{"compound": "orthorhombic AuLaBaSe₃", "space_group": "Cmcm", "method": "r2SCAN + spin-orbit coupling", "split-off energy Δso [eV]": 0.16, "spin-orbit-induced spin splitting in the valence band [meV]": 0.00, "valence-band spin-splitting constant [eV Å]": 0.00, "conduction-electron spin splitting [meV]": 0.00, "conduction-band spin-splitting constant α [eV Å]": 0.00}
{"compound": "rhombohedral AlSc₃Li₄Se₈", "space_group": "R-3m", "method": "r2SCAN + spin-orbit coupling", "split-off energy Δso [eV]": 0.42, "spin-orbit-induced spin splitting in the valence band [meV]": 0.00, "valence-band spin-splitting constant [eV Å]": 0.00, "conduction-electron spin splitting [meV]": 0.00, "conduction-band spin-splitting constant α [eV Å]": 0.00}